DFT results

Within DFT (r2SCAN), praseodymium oxybromide (PrOBr) [P4/nmm] is found to have a nearest neighbours (Pr–O) of 2.37 Å and a nearest neighbours (Pr–Br) of 3.28 Å.
B2 Ru2 Y1 [Fddd] was studied in DFT (r2SCAN), where its nearest neighbours (Ru–B) equals 2.05 Å and its nearest neighbours (Y–B) equals 2.77 Å.
B3 Re1 U1 [P6₃/mmc] was studied in DFT (r2SCAN), where its nearest neighbours (B–B) equals 1.73 Å, its nearest neighbours (Re–B) equals 2.31 Å and its nearest neighbours (U–B) equals 2.58 Å.
Within r2SCAN+rVV10, Bi4 Ca2 Pd3 [I4/mmm] is found to have a nearest neighbours (Pd–Bi) of 2.64 Å, a nearest neighbours (Ca–Pd) of 3.16 Å and a nearest neighbours (Ca–Bi) of 3.33 Å.
Within DFT (r2SCAN), Bi1 C2 Hf4 S1 [P-6m2] is found to have a nearest neighbours (Hf–C) of 2.29 Å, a nearest neighbours (Hf–S) of 2.67 Å and a nearest neighbours (Hf–Bi) of 3.10 Å.
As1 Co1 Hf2 [P2₁/m] was studied in DFT (r2SCAN), where its nearest neighbours (Co–As) equals 2.43 Å and its nearest neighbours (Hf–Co) equals 2.61 Å.
Within DFT (r2SCAN), tricopper silicide (Cu₃Si) [Imm2] is found to have a nearest neighbours (Cu–Si) of 2.49 Å and a nearest neighbours (Cu–Cu) of 2.50 Å.
Al3 Ni1 Y3 [C2/m] was studied in DFT (r2SCAN), where its nearest neighbours (Ni–Al) equals 2.40 Å, its nearest neighbours (Al–Al) equals 2.70 Å, its nearest neighbours (Y–Ni) equals 2.90 Å and its nearest neighbours (Y–Al) equals 3.05 Å.
Within DFT (r2SCAN), cubic zirconium monophosphide is found to have a nearest neighbours (Zr–P) of 2.65 Å.
Within DFT (r2SCAN), Be2 F8 K1 Sc1 [C2/m] is found to have a nearest neighbours (Be–F) of 1.47 Å, a nearest neighbours (Sc–F) of 2.00 Å and a nearest neighbours (K–F) of 2.72 Å.
Within r2SCAN+rVV10, Cu1 Hf1 Rb1 S1 Te2 [Cmcm] is found to have a nearest neighbours (Cu–S) of 2.33 Å, a nearest neighbours (Cu–Te) of 2.57 Å, a nearest neighbours (Hf–S) of 2.65 Å and a nearest neighbours (Rb–Te) of 3.43 Å.
Ba1 Ru1 Y3 [Pmma] was studied in DFT (r2SCAN), where its nearest neighbours (Y–Ru) equals 2.71 Å and its nearest neighbours (Ba–Y) equals 3.89 Å.
Within DFT (r2SCAN), Ni2FeAl [Fm-3m] is found to have a nearest neighbours (Ni–Al) of 2.47 Å and a nearest neighbours (Ni–Fe) of 2.47 Å.
La2CuAgSi2 [P-6m2] was studied in DFT (r2SCAN), where its nearest neighbours (Ag–Si) equals 2.52 Å, its nearest neighbours (Cu–Si) equals 2.52 Å and its nearest neighbours (La–Cu) equals 3.23 Å.
Au1 Ni8 Zr3 [P3m1] was studied in DFT (r2SCAN), where its nearest neighbours (Ni–Ni) equals 2.38 Å, its nearest neighbours (Zr–Ni) equals 2.70 Å and its nearest neighbours (Ni–Au) equals 2.76 Å.
Within DFT (r2SCAN), Mo1 Np1 O6 Tl1 [P-31c] is found to have a nearest neighbours (Mo–O) of 1.93 Å, a nearest neighbours (Np–O) of 2.14 Å and a nearest neighbours (Tl–O) of 2.84 Å.